r2SCAN meta-GGA gives Zn4Pt4La3 (space group Immm, no. 71) a S_vib(50 K) of 86 J/(mol K), a S_vib(100 K) of 213 J/(mol K), a S_vib(200 K) of 383 J/(mol K), a S_vib(298 K) of 488 J/(mol K), a S_vib(600 K) of 678 J/(mol K) and a S_vib(1000 K) of 817 J/(mol K). r2SCAN meta-GGA predicts that PtPdTa (space group Ama2, no. 40) has an energy above hull (E_hull) of 0.0 meV/atom, a cohesive energy (E_coh) of 6.58 eV atom⁻¹, a N(EF) of 0.38 per eV per atom, a band value of the electronic specific heat coefficient of 2.67 mJ/(mol K²), a theoretical density of 16.73 g/cm3 and a formation energy with SOC of -0.657 eV atom⁻¹. r²SCAN+rVV10 predicts that CsCuAs (space group C2/m) has an energy above hull (E_hull) of 37 meV/atom, a cohesive energy (E_coh) of 3.03 eV atom⁻¹, a N(EF) of 0.61 per eV per atom, a band value of the electronic specific heat coefficient of 4.29 mJ/(mol K²) and a theoretical density of 4.95 g/cm3. r²SCAN+rVV10 predicts that SrAg2SnSe4 (space group I222) has a heat capacity at constant volume (50 K) of 104.0 J/(mol K), a heat capacity at constant volume (100 K) of 156.8 J/(mol K), a heat capacity at constant volume (200 K) of 185.6 J/(mol K), a heat capacity at constant volume (298 K) of 192.8 J/(mol K), a heat capacity at constant volume (600 K) of 197.6 J/(mol K) and a heat capacity at constant volume (1000 K) of 199.2 J/(mol K). PBEsol+DMFT gives BaCu3O4 (space group Cmmm) a γel of 24.144 mJ/(mol K²). r2SCAN meta-GGA predicts that Pt2Ga3(s) has an excess volume relative to the pure elements of -7.18 %, a formation enthalpy ΔHf of -309.95 kJ/mol, an E_hull (compound itself excluded from the hull) of 2.75 kJ/mol, a modulus of elasticity of 128.100 GPa, a bulk modulus of elasticity of 152.4 GPa and a shear modulus G of 47.1 GPa. r2SCAN meta-GGA predicts that Pt2Eu5 (space group C2/c, no. 15) has an energy above hull (E_hull) of 0.0 meV/atom, a cohesive energy (E_coh) of 3.92 eV atom⁻¹, a N(EF) of 0.77 per eV per atom, a band value of the electronic specific heat coefficient of 12.67 mJ/(mol K²), a theoretical density of 8.83 g/cm3 and a formation energy with SOC of -0.721 eV atom⁻¹. r2SCAN meta-GGA predicts that In2ZnMg8 (space group Immm, no. 71) has an energy above hull (E_hull) of 32 meV/atom, a cohesive energy (E_coh) of 1.88 eV atom⁻¹, a N(EF) of 0.31 per eV per atom, a band value of the electronic specific heat coefficient of 8.1 mJ/(mol K²) and a theoretical density of 3.38 g/cm3. r²SCAN+U predicts that PtMnGeO6 (space group P-31c, no. 163) has a S_vib(50 K) of 4.5 J/(mol K), a S_vib(100 K) of 23.4 J/(mol K), a S_vib(200 K) of 78.3 J/(mol K), a S_vib(298 K) of 133.2 J/(mol K), a S_vib(600 K) of 262.8 J/(mol K) and a S_vib(1000 K) of 370.8 J/(mol K). r2SCAN meta-GGA predicts that PtCo2 (space group C2/m, no. 12) has an energy above hull (E_hull) of 40 meV/atom, a cohesive energy (E_coh) of 5.13 eV atom⁻¹, a N(EF) of 0.81 per eV per atom, a band value of the electronic specific heat coefficient of 5.76 mJ/(mol K²), a theoretical density of 13.87 g/cm3 and a formation energy with SOC of -0.074 eV atom⁻¹. PBEsol+DMFT predicts that ε-dititanium nitride (Ti2N) (space group P4_2/mnm, no. 136) has a γel of 4.383 mJ/(mol K²). r2SCAN meta-GGA predicts that La5Ni2Ge (space group I4/mcm) has an energy above hull (E_hull) of 34 meV/atom, a cohesive energy (E_coh) of 4.51 eV atom⁻¹, a N(EF) of 0.72 per eV per atom, a band value of the electronic specific heat coefficient of 13.60 mJ/(mol K²) and a theoretical density of 6.89 g/cm3. r2SCAN meta-GGA predicts that U3O10H2 (space group P-1, no. 2) has a S_vib(50 K) of 32 J/(mol K), a S_vib(100 K) of 96 J/(mol K), a S_vib(200 K) of 219 J/(mol K), a S_vib(298 K) of 320 J/(mol K), a S_vib(600 K) of 531 J/(mol K) and a S_vib(1000 K) of 705 J/(mol K). r2SCAN meta-GGA gives Ni6Er3Si2 (space group Im-3m, no. 229) an energy above hull (E_hull) of 0.0 meV/atom, a N(EF) of 0.25 per eV per atom, a band value of the electronic specific heat coefficient of 6.6 mJ/(mol K²) and a theoretical density of 9.34 g/cm3. PBEsol+DMFT gives Co2YP2 (space group I4/mmm, no. 139) a γel of 29.515 mJ/(mol K²). r2SCAN meta-GGA predicts that ZnPtZrMg (space group F-43m, no. 216) has an energy above hull (E_hull) of 7 meV/atom, a cohesive energy (E_coh) of 4.36 eV atom⁻¹, a N(EF) of 0.46 per eV per atom, a band value of the electronic specific heat coefficient of 4.36 mJ/(mol K²), a theoretical density of 9.09 g/cm3 and a formation energy with SOC of -0.715 eV atom⁻¹. r2SCAN meta-GGA gives Zn2NiV (space group P4mm, no. 99) an energy above hull (E_hull) of 51 meV/atom, a cohesive energy (E_coh) of 3.21 eV atom⁻¹, a N(EF) of 0.39 per eV per atom, a band value of the electronic specific heat coefficient of 3.64 mJ/(mol K²) and a theoretical density of 7.82 g/cm3. r2SCAN meta-GGA predicts that non-crystalline Co42Fe39B10P9 (remark: a learned potential made the glass) has a vibrational entropy at 300 K of 3.22 k_B per atom and an energy of zero-point motion of 44.0 meV/atom. r2SCAN meta-GGA gives Ag5Zn8(s) an excess volume relative to the pure elements of -0.829 %, a formation enthalpy ΔHf of -44.6 kJ/mol and an E_hull (compound itself excluded from the hull) of -14 kJ/mol. r²SCAN+rVV10 predicts that ordered ZrSe0.5S1.5 (space group Pmn2_1, no. 31) has a heat capacity at constant volume (50 K) of 16.8 J/(mol K), a heat capacity at constant volume (100 K) of 39.9 J/(mol K), a heat capacity at constant volume (200 K) of 61.8 J/(mol K), a heat capacity at constant volume (298 K) of 68.4 J/(mol K), a heat capacity at constant volume (600 K) of 73.2 J/(mol K) and a heat capacity at constant volume (1000 K) of 74.1 J/(mol K). r2SCAN meta-GGA predicts that Sn2FeLa8 (space group C2/m, no. 12) has an energy above hull (E_hull) of 74 meV/atom, a cohesive energy (E_coh) of 4.21 eV atom⁻¹, a N(EF) of 0.84 per eV per atom, a band value of the electronic specific heat coefficient of 21.8 mJ/(mol K²), a theoretical density of 6.78 g/cm3 and a formation energy with SOC of -0.330 eV atom⁻¹. r2SCAN meta-GGA gives Sn5Ni5TaTi4 (space group R3m, no. 160) an energy above hull (E_hull) of 14 meV/atom, a cohesive energy (E_coh) of 4.91 eV atom⁻¹, a N(EF) of 0.29 per eV per atom, a band value of the electronic specific heat coefficient of 10.3 mJ/(mol K²), a theoretical density of 8.08 g/cm3 and a formation energy with SOC of -0.496 eV atom⁻¹. r2SCAN meta-GGA gives NiFeScP2 (space group I-4m2, no. 119) an energy above hull (E_hull) of 40 meV/atom, a cohesive energy (E_coh) of 4.94 eV atom⁻¹, a N(EF) of 0.36 per eV per atom, a band value of the electronic specific heat coefficient of 4.25 mJ/(mol K²) and a theoretical density of 5.67 g/cm3. r²SCAN+U gives Rb2LiVCl6 (space group C2/m) a S_vib(50 K) of 67 J/(mol K), a S_vib(100 K) of 160 J/(mol K), a S_vib(200 K) of 297 J/(mol K), a S_vib(298 K) of 389 J/(mol K), a S_vib(600 K) of 558 J/(mol K) and a S_vib(1000 K) of 684 J/(mol K). r2SCAN meta-GGA predicts that In2Ba3 (space group C2/c, no. 15) has an energy above hull (E_hull) of 0.0 meV/atom, a cohesive energy (E_coh) of 2.69 eV atom⁻¹, a N(EF) of 0.68 per eV per atom, a band value of the electronic specific heat coefficient of 8.00 mJ/(mol K²) and a theoretical density of 5.06 g/cm3. r2SCAN meta-GGA predicts that B2 PdCu (space group Pm-3m) has an energy above hull (E_hull) of 0.0 meV/atom, a cohesive energy (E_coh) of 4.12 eV atom⁻¹, a N(EF) of 0.55 per eV per atom, a band value of the electronic specific heat coefficient of 2.62 mJ/(mol K²) and a theoretical density of 10.67 g/cm3. r2SCAN meta-GGA predicts that Ir4Sr2Ge3Sb (space group P-4m2, no. 115) has an energy above hull (E_hull) of 72 meV/atom, a cohesive energy (E_coh) of 5.25 eV atom⁻¹, a N(EF) of 0.45 per eV per atom, a band value of the electronic specific heat coefficient of 10.6 mJ/(mol K²), a theoretical density of 10.89 g/cm3 and a formation energy with SOC of -0.602 eV atom⁻¹. r2SCAN meta-GGA predicts that Pd3MnCa2Ge4 (space group P-4m2, no. 115) has an energy above hull (E_hull) of 53 meV/atom, a cohesive energy (E_coh) of 4.15 eV atom⁻¹, a N(EF) of 0.43 per eV per atom, a band value of the electronic specific heat coefficient of 10.1 mJ/(mol K²) and a theoretical density of 6.56 g/cm3. r2SCAN meta-GGA gives Rh3Ti2Hf (space group P4/mmm, no. 123) an energy above hull (E_hull) of 41 meV/atom, a cohesive energy (E_coh) of 6.17 eV atom⁻¹, a N(EF) of 0.74 per eV per atom, a band value of the electronic specific heat coefficient of 10.44 mJ/(mol K²), a theoretical density of 10.4 g/cm3 and a formation energy with SOC of -0.824 eV atom⁻¹. r²SCAN+rVV10 predicts that Si0.56Mg0.44O0.654N0.604 glass (remark: a learned potential made the glass) has a vibrational entropy at 300 K of 1.60 k_B per atom and an energy of zero-point motion of 95.3 meV/atom. r2SCAN meta-GGA predicts that Zn2CoTi (space group Pmmn, no. 59) has a cohesive energy (E_coh) of 3.29 eV atom⁻¹, a N(EF) of 0.41 per eV per atom, a band value of the electronic specific heat coefficient of 3.88 mJ/(mol K²) and a theoretical density of 7.41 g/cm3. PBEsol+DMFT predicts that RhWO4 (space group Cmmm, no. 65) has a γel of 3.462 mJ/(mol K²).